DFT results

r2SCAN meta-GGA gives ScGaO<sub>2</sub> (R-3m) a net magnetic moment of 0.00 μB/formula unit.
r2SCAN meta-GGA gives MnCoP2 (Pmc21) a total spin moment of 0.00 μB per formula unit.
DFT (PBEsol) gives cubic perovskite BaRuO3 (Pm-3m) a magnetic moment of 1.46 μB per formula unit.
r2SCANh gives Sr<sub>2</sub>Si(CN<sub>2</sub>)<sub>4</sub> (I-42m) a net magnetic moment of 0.00 μB per formula unit.
r2SCAN meta-GGA gives FeSi2 (Cmcm) a magnetic moment of 0.00 μB/formula unit.
r2SCAN+rVV10 gives FeSc<sub>2</sub>TaS<sub>6</sub> (P3m1) a net magnetic moment of 0.00 μB/formula unit.
r2SCAN meta-GGA predicts that BeCN<sub>2</sub> (Fmm2) has a total magnetic moment of 0.00 μB per formula unit.
revPBE gives NiAg (P-6m2) (remark: doubtful) a net moment of 0.39 μB/formula unit.
PBE0 predicts that Ba2NiPoO6 (Fm-3m) has a magnetic moment of 0.00 μB per formula unit.
r2SCAN meta-GGA gives ScZrTcPt (F-43m) a net moment of 0.00 μB/formula unit.
r2SCAN+rVV10 gives Ti<sub>2</sub>CuSb<sub>3</sub> (P-4m2) (remark: the magnetic order is undecided) a total spin moment of 0.5 μB per formula unit.
r2SCAN+rVV10 gives ScBi<sub>2</sub>FeO<sub>6</sub> (R3) (remark: not the ground state) a total magnetic moment of 5.0 μB per formula unit.